crystal; symmetry; case; functional; remark; result; measured
MnTe2; P-3m1; -; LDA; -; softest optical mode frequency at q = 0 (negative if unstable) 96.48 cm^-1; -
C18H12N6O4Zn; C2; holes; r2SCAN + spin-orbit coupling; The holes are so heavy that they may hop rather than move in bands, which the calculation assumes; "maximum PF/τ at 300 K 3.0 ×10¹⁰ W/(m K² s); maximum PF/τ at 600 K 4.5 ×10¹⁰ W/(m K² s); maximum PF/τ at 900 K 5.4 ×10¹⁰ W/(m K² s)"; -
FeAlN2; P-4m2; -; hybrid HSE06, quasi-harmonic to first order; -; "HSE06 direction-averaged linear CTE at 300 K 3.1 10⁻⁶/K; HSE06 mean CLTE, 300 K to 1000 K 4.7 10⁻⁶/K; Grüneisen γ (300 K, HSE06) 0.69; thermal pressure coefficient γV at 300 K calculated with HSE06 1.75 MPa/K"; -
Mg3Hg2Se5; I-4m2; -; r2SCAN+rVV10 and r2SCAN; signs depend on the cell's orientation; "piezoelectric charge coefficient d15 -14.2 pC/N; piezoelectric charge coefficient d31 -6.7 pC/N"; -
La6C2NSe3; C2/m; -; r²SCAN; metallic, and in good metals electrons carry most of the heat; "ratio of bulk modulus to shear modulus 1.89; longitudinal speed of sound 4.87 km s⁻¹; speed of sound (transverse waves) 2.71 km s⁻¹; mean sound velocity vm 3.02 km s⁻¹; ΘD 311 K; minimum lattice thermal conductivity 0.68 W/m·K"; -
Ni2SbTe; P-6m2; -; r²SCAN; -; "average Bader volume per Ni atom 12.5 Å3; average Bader volume per Sb atom 21.8 Å3; average Bader volume per Te atom 24.0 Å3"; -
TiNiSi; F-43m; -; r²SCAN; -; "number of electrons in occupied 3d states per Ti atom 2.9; occupied Ti 3d band centre relative to the VBM -1.71 eV; number of electrons in occupied 3d states per Ni atom 8.8; occupied Ni 3d band centre relative to the VBM -2.41 eV; number of electrons in occupied 3p states per Si atom 3.3; occupied Si 3p band centre relative to the VBM -2.66 eV"; -
Ti2Rh6B; Fm-3m; -; r²SCAN; -; "volumetric mass density 10.00 g/cm^3; energy above the convex hull of competing phases -62 meV/atom; cohesive energy Ec 6.09 eV/atom; electronic DOS g(EF) 0.56 per eV per atom"; -
Er7FeI12; R-3; -; r2SCAN+rVV10; -; "mh (∥ ab) 2.0 m0; effective mass of holes in the c direction 1.4 m0"; -
β′-MoO3; -; -; HSE06; -; "lattice contribution to the a-axis thermal conductivity at 300 K (HSE06 + BTE) 7.51 W/m·K; HSE06 phonon thermal conductivity in the b direction at 300 K from Boltzmann transport theory 3.08 W/m·K; κL along c at 300 K (HSE06, phonon BTE) 3.64 W/m·K; Λ50 at 300 K (phonon BTE, HSE06) 4.1 nm; directionally averaged lattice thermal conductivity κL of the isotopically pure crystal at 300 K from the HSE06 phonon BTE 4.80 W/m·K; fractional four-phonon scattering rate Γ4/Γ_tot of heat-carrying phonons at 300 K from the HSE06 Boltzmann transport equation (BTE) 15.0 %"; -
NiPt; R-3m; +2.25% (10-10) biaxial strain; HLE17; -; net magnetic moment μ 0.51 μ_B/atom; unstrained NiPt (disordered, Fm-3m): saturation moment per atom = 0.25 μB (disordered, vibrating sample magnetometer)
BaTa2O6; C2/m; -; PBEsol; -; electron effective mass m* 1.05 m0; -